According to DFT-PBEsol, CuSnAsSb (R3m) has a lowest zone-center optical phonon frequency (negative if imaginary) of 32.28 cm⁻¹, an e-ph resistivity at 300 K (I ∥ ab) of 34.53 micro-ohm cm, a 300 K lattice-scattering resistivity along c of 47.78 micro-ohm cm, an electron-phonon mass enhancement parameter λ of 0.586 and an electronic mean free path at T = 300 K of 5.125 nm. At the DFT-HSE06 level, orthorhombic Ca<sub>3</sub>In<sub>2</sub>Ga (Cmmm, orthorhombic) shows a lowest zone-center optical phonon frequency (negative if imaginary) of 31.65 cm⁻¹. At the SevenNet-l3i5 (machine-learned potential) level, tetragonal LiAg<sub>4</sub>H<sub>5</sub> (I4/m, tetragonal) shows a lowest zone-center optical phonon frequency (negative if imaginary) of -768.0 cm⁻¹. At the DFT-HSE06 level, trigonal LiOsF<sub>6</sub> (P312, trigonal) shows a lowest zone-center optical phonon frequency (negative if imaginary) of 119.7 cm⁻¹.